Calculated properties

Formula; Symmetry; System; Theory; a* (CIE 1976 L*a*b*); b*; C* value in CIELAB colour space; Solar absorptance of a flat surface [%]; Daylight transmittance at a film thickness of 200 nm [%]; Width of the hyperbolic energy window [eV]
Ca3Sc2S5; R-3m, No. 166; wavelength: 555, thickness: 200; r²SCAN; 7; 2; 7; 63; 9; 0.29